DFT results

Calculations on YPt₂SnSi (P4/nmm, no. 129) with r2SCAN yield a total magnetic moment of 0.00 μB per formula unit. With r2SCAN, we obtain for ScTc₂SiC (Cmcm, no. 63) a total magnetic moment of 0.00 μB per formula unit. Calculations on Hf₃Sb (Pm3̄n, no. 223) with PBE yield a total magnetic moment of 0.00 μB per formula unit. Calculations on SrZnSnSe₄ (I222, no. 23) with r2SCAN+rVV10 yield a total magnetic moment of 0.00 μB per formula unit.